Computed values

Pt₉MnHf₂ (P4/mmm, No. 123); r2SCAN; relative change in magnetic moment per unit volumetric strain, (dM/M)/(dV/V): 0.34; bulk modulus under hydrostatic loading: 239 GPa
Sr6NiIr (C2/m); r2SCAN+rVV10; relative change in magnetic moment per unit volumetric strain, (dM/M)/(dV/V): 3.59; bulk modulus under hydrostatic loading: 17.1 GPa
PtPd₂ (I4/mmm, No. 139); r2SCAN; relative change in magnetic moment per unit volumetric strain, (dM/M)/(dV/V): 1.39
Ni₉Sb₂As (P4/mmm, No. 123); r2SCAN; relative change in magnetic moment per unit volumetric strain, (dM/M)/(dV/V): 21.7; bulk modulus under hydrostatic loading: 187 GPa
FeLaSi₂ (Cmcm, No. 63); r2SCAN; relative change in magnetic moment per unit volumetric strain, (dM/M)/(dV/V): 1.40; bulk modulus under hydrostatic loading: 95.6 GPa
CrCuTe₄ (P2/m, No. 10); r2SCAN+rVV10; relative change in magnetic moment per unit volumetric strain, (dM/M)/(dV/V): 0.47; bulk modulus under hydrostatic loading: 35.8 GPa
YCl (R-3m); r2SCAN+rVV10; relative change in magnetic moment per unit volumetric strain, (dM/M)/(dV/V): -0.04; bulk modulus under hydrostatic loading: 26.8 GPa
AlAgLa₄ (P4/mmm, No. 123); r2SCAN; relative change in magnetic moment per unit volumetric strain, (dM/M)/(dV/V): 0.95; bulk modulus under hydrostatic loading: 35.3 GPa
BaFeIrAs2 (I-4m2); r2SCAN; relative change in magnetic moment per unit volumetric strain, (dM/M)/(dV/V): 0.39; bulk modulus under hydrostatic loading: 75.4 GPa
TlPdGd (P6̄2m, No. 189); r2SCAN; relative change in magnetic moment per unit volumetric strain, (dM/M)/(dV/V): 0.08; bulk modulus under hydrostatic loading: 88.9 GPa
ZnPd₄Ni₂ (C2/m, No. 12); r2SCAN; relative change in magnetic moment per unit volumetric strain, (dM/M)/(dV/V): 0.45; bulk modulus under hydrostatic loading: 174 GPa
FeCa₃N₃ (P6₃/m, No. 176); r2SCAN; relative change in magnetic moment per unit volumetric strain, (dM/M)/(dV/V): 0.27; bulk modulus under hydrostatic loading: 84.0 GPa
AlPdNiMn (F4̄3m, No. 216); r2SCAN; relative change in magnetic moment per unit volumetric strain, (dM/M)/(dV/V): 0.45; bulk modulus under hydrostatic loading: 158 GPa
Al₂AgCo (P4/mmm, No. 123); r2SCAN; relative change in magnetic moment per unit volumetric strain, (dM/M)/(dV/V): 1.02; bulk modulus under hydrostatic loading: 132 GPa
MnPdSi (Pnma); r2SCAN; relative change in magnetic moment per unit volumetric strain, (dM/M)/(dV/V): 0.86; bulk modulus under hydrostatic loading: 135 GPa
Sr2Co2CP2 (C2/m); r2SCAN; relative change in magnetic moment per unit volumetric strain, (dM/M)/(dV/V): 3.25; bulk modulus under hydrostatic loading: 76.6 GPa
GaFe₁₂Si₃ (R3̄m, No. 166); r2SCAN; relative change in magnetic moment per unit volumetric strain, (dM/M)/(dV/V): 1.17; bulk modulus under hydrostatic loading: 163 GPa
MnAg₃Cl₇ (Cm, No. 8); r2SCAN+U+rVV10; relative change in magnetic moment per unit volumetric strain, (dM/M)/(dV/V): 0.54; bulk modulus under hydrostatic loading: 25.6 GPa
Y₇C₂Sb₃ (Cmmm, No. 65); r2SCAN; relative change in magnetic moment per unit volumetric strain, (dM/M)/(dV/V): 3.14; bulk modulus under hydrostatic loading: 64.9 GPa
LaTaSn (P4/nmm); r2SCAN; relative change in magnetic moment per unit volumetric strain, (dM/M)/(dV/V): 0.41; bulk modulus under hydrostatic loading: 79.6 GPa
MnTi₂Si₃ (P6₃/mmc, No. 194); r2SCAN; relative change in magnetic moment per unit volumetric strain, (dM/M)/(dV/V): 5.94; bulk modulus under hydrostatic loading: 166 GPa
Nb₂P₃O₁₂ (C2/c, No. 15); r2SCAN; relative change in magnetic moment per unit volumetric strain, (dM/M)/(dV/V): 0.41; bulk modulus under hydrostatic loading: 69.4 GPa
Al₂MnZr₆ (P6̄2m, No. 189); r2SCAN; relative change in magnetic moment per unit volumetric strain, (dM/M)/(dV/V): 3.96; bulk modulus under hydrostatic loading: 87.1 GPa
NbMnNi4 (C2/m); r2SCAN; relative change in magnetic moment per unit volumetric strain, (dM/M)/(dV/V): 0.92; bulk modulus under hydrostatic loading: 189 GPa